Simulation summary

Task: estimate the DFT-r2SCAN result for HfRh2Ag [P4/mmm].
Answer: Drude plasma frequency 4.02 eV, root-mean-square Fermi velocity 3.28 ×10⁵ m/s, ρ_0 × λ 11.5 ×10⁻¹⁶ Ω m², plasma frequency along the direction where it is lowest 3.46 eV, largest principal value of ω_p 4.28 eV and best-axis ρλ 9.90 ×10⁻¹⁶ Ω m²

Q: What does r2SCAN+rVV10 give for La4GeAs2Se [P2/m]?
A: The interband ε_2 at 3 eV is 7.4 and the interband ε_2 at 5 eV is 7.5.

Task: estimate the DFT-r2SCAN result for the cesium copper hydride CsCu2H3 [Cmcm].
Answer: Cu quadrupolar coupling constant C_Q (absolute value) 39.8 MHz and highest Cu NQR frequency 22.7 MHz

Q: What does optB88-vdW give for the (110) surface plane of intermetallic HfIrSn [F-43m] (slab thickness = 6.7 Å)?
A: The DOS near E_F (about ±0.2 eV) is 1.069 states/eV per atom.